[r²SCAN] La-Ag-Zn-In compound LaAgZnIn [F-43m, no. 216]: V/N = 22.6 Å^3/atom
[r²SCAN] BaAl3Ge (barium aluminum germanide) [I4mm, no. 107]: ratio of absorption cross-section to particle volume for a small sphere suspended in water at wavelengths of 400 to 700 nm = 11 μm²/μm³, ratio of absorption cross-section to particle volume for a small sphere suspended in water at wavelengths of 700 to 1350 nm = 4.4 μm²/μm³
[r2SCAN+U] LiNpO6P [P-1, no. 2]: occupation n_2p per O atom = 4.7, O 2p-band center vs. VBM (occupied states) = -2.63 eV
[r²SCAN] Li4P2O7 [P-1, no. 2], at 600 K: a-axis κ_ph within one 100 nm crystallite = 2.5 W m⁻¹ K⁻¹, b-axis κ_ph within one 100 nm crystallite = 2.3 W m⁻¹ K⁻¹, phonon thermal conductivity in the c direction inside one 100 nm grain = 2.5 W m⁻¹ K⁻¹
[r²SCAN] BaCuCO3F2 [Pbcm, no. 57]: occupation n_5p per Ba atom = 6.0, Ba 5p-band center vs. VBM (occupied states) = -11.42 eV, occupation n_3d per Cu atom = 9.2, Cu 3d-band center vs. VBM (occupied states) = -2.37 eV, occupation n_2p per C atom = 1.4, C 2p-band center vs. VBM (occupied states) = -7.17 eV
[r2SCAN+rVV10] BiY4Sb2Se [P2/m, no. 10]: electric field gradient V_zz at Bi = 4.09 ×10²¹ V/m², Bi quadrupolar asymmetry parameter η_Q = 0.30, Bi NQCC (absolute value) = 41.7 MHz, max. NQR freq. (Bi) = 6.91 MHz, electric field gradient V_zz at Se = 2.03 ×10²¹ V/m², Se quadrupolar asymmetry parameter η_Q = 0.40
[r²SCAN] RbCaFe4As4 (rubidium calcium iron arsenide) [P4/mmm, no. 123] (remark: In frozen waves, with the same functional and other k-points, the mode nearest to the one at 94 cm⁻¹ lies at 105, so that frequency is doubtful): percent expansion of the a axis for 1% volume expansion = 0.25, percent change in lattice parameter c per 1% change in volume = 0.49
[r²SCAN] Mg-Pt compound MgPt5 [Cmmm, no. 65]: nearest-neighbour Pt–Pt distance = 2.73 Å, nearest-neighbour bond length d(Mg–Pt) = 2.75 Å
[r2SCAN+rVV10 with HSE06 band edges] Ru(10-11) on rhombohedral Al2O3(11-23), lattice match 2 (remark: this method failed a lab check: a barrier's change between two metals on one substrate): n-SBH = 4.40 eV, p-SBH = 3.79 eV
[r²SCAN] CaNi5P2 (calcium nickel phosphide) [Immm, no. 71]: plasma frequency = 3.17 eV, v_F,rms = 2.84 ×10⁵ m/s, bulk resistivity × electron mean free path = 15.7 ×10⁻¹⁶ Ω m², smallest principal plasma frequency = 3.04 eV, plasma frequency along the direction where it is highest = 3.38 eV, ρλ product along the best axis = 15.3 ×10⁻¹⁶ Ω m²
[HSE] Sn2Cd2Se3Te [P4mm, no. 99], on the lattice of Pb2Sn2Se3Te: average DOS within approximately ±0.2 eV of the Fermi level = 0.057 states/eV per atom
[r2SCAN+rVV10] amorphous Ga32Sn30Zn21Zr17 oxide (remark: a learned potential made the glass): electronic dielectric constant = 4.07, static dielectric constant = 14.0
[r²SCAN] Sr-Ag-Al compound Sr2AgAl3 [Cm, no. 8]: C11 = 74.5 GPa, C12 = 34.8 GPa, C13 = 19.9 GPa, C22 = 92.4 GPa, C23 = 31.7 GPa, C33 = 79.5 GPa
[r2SCAN, intrinsic part, bands filled at 300 K] Sc-Os-Au compound Sc2OsAu [Fm-3m, no. 225]: r²SCAN intrinsic SHC for a spin current polarized along its flow direction = 0 ħ/e S/cm, r2SCAN SHC = -35 ħ/e S/cm
[r2SCAN+rVV10] Sr2IrP [Amm2]: N(E_F) including spin-orbit coupling = 0.29 per eV per atom
[r2SCAN + SOC] GeAs2 [Pbam, no. 55], negative charge carriers (e⁻) (remark: The undoped crystal's own electrons and holes change the coefficient by 10 μV/K or more up to 10¹⁸ per cm³ at 900 K, and the second set's often at heavier doping and lower temperature too. Those values hang on the gap, and on giving electrons and holes the same relaxation time. r2SCAN usually makes a gap too narrow. HSE06 gives these bands a gap of 1.24 eV): thermoelectric power at room temperature and a carrier density of 1e+18 cm⁻³ = -378 μV/K, thermoelectric power at room temperature and a carrier density of 1e+19 cm⁻³ = -204 μV/K, thermoelectric power at room temperature and a carrier density of 1e+20 cm⁻³ = -109 μV/K, thermoelectric power at room temperature and a carrier density of 1e+21 cm⁻³ = -43 μV/K